U2OsC2 (I4/mmm)
functional: r2SCAN meta-GGA
cell volume V (Z = 2): 150.5 Å³

SrSe2 (Pnnm)
functional: SCAN+rVV10
cell volume V (Z = 2): 197.2 Å³

Os2CdBa3O9 (No. 164)
functional: r2SCAN meta-GGA
cell volume V: 209.1 Å³
number of atoms in the cell: 15

BiCaCs (No. 194)
functional: r2SCAN+rVV10
cell volume V: 278.9 Å³
number of formula units Z: 2
volume per atom: 46.49 Å³

Hf3TiBi2P2 (P3m1)
functional: SevenNet-l3i5 (machine-learned potential)
cell volume V: 169.0 Å³
number of atoms in the cell: 8

BCT-zinc monoxide
functional: SevenNet-l3i5 (machine-learned potential)
cell volume V (Z = 4): 104.0 Å³

CoTaP (No. 62)
functional: r2SCAN meta-GGA
cell volume V (12 atoms): 150.2 Å³

Mo9AgTl2NaSe11 (No. 9)
functional: HSE06 hybrid DFT
cell volume V (Z = 4): 2153 Å³

AuRe2Ti3 (No. 123)
functional: r2SCAN meta-GGA
cell volume V: 93.66 Å³
number of formula units Z: 1
volume per atom: 15.61 Å³

SiGe (No. 4)
functional: r2SCAN meta-GGA
cell volume V: 683.7 Å³
number of formula units Z: 16
volume per atom: 21.36 Å³

Y2MgMnO6 (P21/c)
functional: r2SCAN+U
cell volume V: 217.6 Å³
number of formula units Z: 2

ordered Hg0.25Zn0.75S (No. 215)
functional: Stillinger-Weber (force field)
cell volume V: 169.3 Å³
number of atoms in the cell: 8